Simulation summary

Within r²SCAN+rVV10, Fm3̄m PbSe(100) with a Fm3̄m NbN(100) overlayer is found to have a shortest film–substrate distance of 2.87 Å.
Within PET-OMat-S (machine-learned potential), a (101)-oriented tetragonal Ti₃Mo₂Al surface (space group P4/mmm, No. 123) (12.1-Å-thick slab) is found to have a surface formation energy of 2.2 J m⁻².
monoclinic TiSn₂S₄Se₂ (space group C2/m, No. 12) was studied in r²SCAN+rVV10, where its ⟨d⟩ from the Ti site to its 6 NNs equals 2.545 Å.
trigonal NaNi(SO₄)₂ (space group P3̄, No. 147) was studied in r²SCAN+U, where its valence-band hole effective mass within the ab plane equals 5.5 m0 and its mh* (∥ c) equals 6.5 m0.
Li2CuHfO4 (space group I-4m2) was studied in r²SCAN shifted to the HSE06 gap, where its photon energy at which the direct absorption coefficient reaches 1 μm⁻¹ equals 2.95 eV, its calculated excess of the optical onset over the energy gap equals 0.04 eV, its photon energy at which the direct absorption coefficient reaches 10 μm⁻¹ equals 3.12 eV, its direct absorption coefficient at 589 nm equals 0.00 per μm and its maximum theoretical PV efficiency for a 0.5-micrometer-thick absorber (direct absorption only) equals 5.1 %.
monoclinic Ca₂NbVO₆ (space group P2₁/c, No. 14) was studied in r²SCAN+U, where its volume per atom equals 12 A^3/atom.
tetragonal Pb₂MnCl₆ (space group P4₂/mnm, No. 136) was studied in r²SCAN+U+rVV10 shifted to the HSE06 gap, where its static refractive index n(0) equals 1.97, its ion-clamped dielectric constant equals 3.87, its n at 589 nm equals 2.03, its zero-frequency electronic birefringence Δn(0) equals 0.044, its birefringence value (Δn) at λ = 589 nm equals 0.046 and its Vd equals 21.
a (0001)-oriented CdCl2-type nickel(II) iodide surface (space group R3̄m, No. 166) (terminated by I over Ni, from the bulk band edges) was studied in r²SCAN+U+rVV10, where its surface electron affinity (EA) equals 4.4 eV.
hexagonal NdCdGa (space group P6̄2m, No. 189) was studied in r²SCAN, where its G-modulus equals 45.5 GPa, its Young's modulus equals 112 GPa, its Poisson ratio (ν) equals 0.23, its crystallographic density Dx equals 7.65 g/cm3, its B equals 68.4 GPa and its universal anisotropy equals 0.24.
Cu3Au-type La₃In was studied in r²SCAN, where its imaginary dielectric function ε2 (interband only) at 3 eV equals 8.5 and its imaginary dielectric function ε2 (interband only) at 5 eV equals 7.1.
FrPbF3 (space group R3c) was studied in r²SCAN, where its conduction-band density-of-states effective mass equals 1.6 m0, its effective density of states for electrons at T = 300 K equals 5e+19 cm⁻³, its CB1–CB2 separation equals 0.00 eV, its effective mass of holes equals 0.59 m0, its valence-band density-of-states effective mass equals 0.57 m0 and its effective density of states in the valence band at 300 K equals 1.1e+19 cm⁻³.
Within PBEsol, Lu4Te5S (space group Pm) is found to have a heat of formation of -1.4 eV atom⁻¹.